Calculated properties

- indium gallium zinc oxide [R3m], Ag replacing Zn (Ag_Zn): HSE06 hybrid DFT spectral width of the emission at room temperature (e⁻ capture, initial q = +1) 0.64 eV
- M-Ta3LiO8, Ce replacing Li (Ce_Li): r²SCAN with HSE06 band edges (remark: further charges may be stable) PL FWHM (300 K, hole capture, initial charge +2) 0.62 eV
- spinel tin nitride [Fd-3m], N vacancy (V_N): r²SCAN with HSE06 band edges spectral width of the emission at room temperature (e⁻ capture, initial q = +2) 0.39 eV
- lithium scandate [I41/amd], antisite Sc on the Li sublattice (Sc_Li): r²SCAN with HSE06 band edges (remark: further charges may be stable) PL FWHM (300 K, hole capture, initial charge +1) 0.60 eV
- LaTmO3 [Pnma], Zr on La's site: r²SCAN with HSE06 band edges PL FWHM (300 K, hole capture, initial charge 0) 0.67 eV
- In2ZnTe3Se [P1], Zn vacancy (V_Zn): r²SCAN+rVV10 with HSE06 band edges (remark: further charges may be stable) spectral width of the emission at room temperature (e⁻ capture, initial q = -1) 0.28 eV
- polar orthorhombic hafnium oxide [Pca21], C replacing O (C_O), Wyckoff site 4a, x = 0.23, y = 0.96, z = 0.75: HSE06 hybrid DFT spectral width of the emission at room temperature (e⁻ capture, initial q = -1) 0.65 eV
- strontium metaborate [Pbcn], O vacancy (V_O), 8d: 0.09, 0.24, 0.59: r²SCAN with HSE06 band edges spectral width of the emission at room temperature (e⁻ capture, initial q = +1) 0.89 eV
- magnesium metaphosphate [C2/c], Mg interstitial (Mg_i): r²SCAN with HSE06 band edges (remark: further charges may be stable) PL FWHM (300 K, hole capture, initial charge 0) 0.86 eV
- brannerite-type zinc metavanadate [C2/m], Ni replacing Zn (Ni_Zn): HSE06 hybrid DFT PL FWHM (300 K, hole capture, initial charge -1) 0.67 eV
- ZnAgPS4 [Pna21], Sr replacing Ag (Sr_Ag): r²SCAN with HSE06 band edges PL FWHM (300 K, hole capture, initial charge -1) 0.46 eV
- UCaBa2O6 [C2/m], O vacancy (V_O), Wyckoff position 8j (0.04, 0.26, 0.31): r²SCAN with HSE06 band edges (remark: further charges may be stable) PL FWHM (300 K, hole capture, initial charge +1) 0.57 eV